Calculated properties

When ferroelectric TaLiO3 is calculated with r²SCAN, the vibrational entropy (50 K) is 4.5 J/(mol K), the vibrational entropy (100 K) is 19.0 J/(mol K), the vibrational entropy (200 K) is 56.5 J/(mol K), the vibrational entropy (298 K) is 90.0 J/(mol K), the vibrational entropy (600 K) is 164.0 J/(mol K) and the vibrational entropy (1000 K) is 224.5 J/(mol K). As measured, it has a standard entropy of 90 J/(mol K) (hexagonal, 298 K).